DFT results

Crystal, Symmetry, Method, Remark, Result
cadmium nickel fluoride CdNi₂F₇, "P2₁/c, no. 14", r²SCAN+U, -, unit-cell volume (40 atoms) 504.4 Å³
CoNi₅Ga₂ intermetallic, "I4/mmm, no. 139", GGA-PBEsol, -, unit cell volume (16 atoms) 176.1 Å³
nickel tantalum sulfide NiTa₃S₆, "P6₃22, no. 182", r²SCAN, -, volume of the unit cell (Z = 2) 346.2 Å³; volume per atom 17.31 Å³
Ta2Pt, I4/mmm, EAM (force field), doubtful: it relaxed to a cell whose proportions differ from the given one's by over 8%, unit cell volume (6 atoms) 100.9 Å³; volume per atom 16.82 Å³
scandium titanium nitride Sc₂TiN₃, "Cmmm, no. 65", r²SCAN+SOC, -, unit-cell volume (Z = 4) 255.7 Å³
chalcopyrite cadmium silicon arsenide, -, PET-OMat-S (machine-learned potential), -, volume of the conventional unit cell 397.1 Å³; number of formula units Z 4; volume per atom 24.82 Å³
Mo₄Rh₂AlNi intermetallic, "P4/mmm, no. 123", r²SCAN, -, unit cell volume (Z = 1) 114.3 Å³; volume per atom 14.28 Å³
Bi2 O5 S1, "Pc, no. 7", r²SCAN+rVV10, -, volume of the unit cell (Z = 8) 884.5 Å³
OsSi, Pm-3m, PET-OMAD-S (machine-learned potential), -, unit cell volume 25.26 Å³; number of formula units Z 1; volume per atom 12.63 Å³
Fe₆PtNi intermetallic, "P4/mmm, no. 123", GGA-PBEsol, -, unit cell volume 95.25 Å³; number of formula units Z 1
LaEr₂Ga intermetallic, "P4/mmm, no. 123", GGA-PBEsol, -, unit cell volume (4 atoms) 110.1 Å³
La3Cu4AlIn3, R3m, PET-OMat-S (machine-learned potential), -, "cell volume V (hexagonal axes, 33 atoms) 750.3 Å³"